DFT results

- GeSi3 (P2/m, No. 10): Tersoff (force field) lowest ω_opt(Γ) (< 0 if imaginary) 133.3 cm^-1
- ZrTiNbAu (P4mm, No. 99): PET-OMat-S (machine-learned potential) lowest ω_opt(Γ) (< 0 if imaginary) 98.49 cm^-1
- Ba2Co2RhAuB4 (C222): PET-OMat-S (machine-learned potential) lowest ω_opt(Γ) (< 0 if imaginary) 78.14 cm^-1
- BaSr3S4 (P4/mmm, No. 123): LDA lowest ω_opt(Γ) (< 0 if imaginary) 52.96 cm^-1